First-principles data

Within r²SCAN, PdCu₂Zn₂ intermetallic [Immm, No. 71] is found to have a field gradient Vzz (Pd) of -8.26 ×10²¹ V/m², a field gradient's asymmetry (Pd) of 0.31, a quadrupole coupling size (Pd) of 132 MHz, a highest NQR line (Pd) of 38.8 MHz, a field gradient Vzz (Cu) of 0.81 ×10²¹ V/m² and a field gradient's asymmetry (Cu) of 0.13.

Br₃Cs₆O [R3̄c, No. 167] was studied in r2SCAN+rVV10, where its field gradient Vzz (Cs) equals -9.25 ×10²¹ V/m², its field gradient's asymmetry (Cs) equals 0.21, its quadrupole coupling size (Cs) equals 0.767 MHz, its highest NQR line (Cs) equals 0.164 MHz, its field gradient Vzz (O) equals 0.07 ×10²¹ V/m² and its field gradient's asymmetry (O) equals 0.00.

glaserite-type K₃O₈TmV₂ was studied in r²SCAN, where its field gradient Vzz (V) equals -2.75 ×10²¹ V/m², its field gradient's asymmetry (V) equals 0.00, its quadrupole coupling size (V) equals 3.46 MHz and its highest NQR line (V) equals 0.740 MHz.

MnNiRhPt intermetallic [Pmmm, No. 47] was studied in r²SCAN, where its field gradient Vzz (Mn) equals 1.41 ×10²¹ V/m², its quadrupole coupling size (Mn) equals 11.3 MHz, its highest NQR line (Mn) equals 3.38 MHz, its field gradient Vzz (Ni) equals -1.31 ×10²¹ V/m² and its field gradient's asymmetry (Ni) equals 0.65.

YPtF₇ (yttrium platinum fluoride) [P2₁/c, No. 14] was studied in r²SCAN, where its field gradient Vzz (Y) equals -5.25 ×10²¹ V/m² and its field gradient's asymmetry (Y) equals 0.21.

Zr₆FeS₂ (zirconium iron sulfide) [Pnnm, No. 58] was studied in r²SCAN, where its field gradient Vzz (Fe) equals 6.32 ×10²¹ V/m² and its field gradient's asymmetry (Fe) equals 0.11.

Mn₂Pd₈Al intermetallic [C2/m, No. 12] was studied in r²SCAN, where its field gradient Vzz (Mn) equals -1.31 ×10²¹ V/m², its field gradient's asymmetry (Mn) equals 0.09, its quadrupole coupling size (Mn) equals 10.5 MHz, its highest NQR line (Mn) equals 3.14 MHz, its field gradient Vzz (Al) equals -0.77 ×10²¹ V/m² and its field gradient's asymmetry (Al) equals 0.57.

BaIn₃Bi intermetallic [I4mm, No. 107] was studied in r2SCAN+rVV10, where its field gradient Vzz (Ba) equals 3.71 ×10²¹ V/m², its field gradient's asymmetry (Ba) equals 0.00, its quadrupole coupling size (Ba) equals 21.2 MHz, its highest NQR line (Ba) equals 10.6 MHz, its field gradient Vzz (Bi) equals 49.6 ×10²¹ V/m² and its field gradient's asymmetry (Bi) equals 0.00.